1. Fe₅B₃ (space group I4/mcm): r2SCAN+DMFT at 600 K with a fixed double counting relative change in ρ at one-tenth of the assumed scattering rate 13 %, κe(600 K) from paramagnetic DMFT 16.5 W m⁻¹ K⁻¹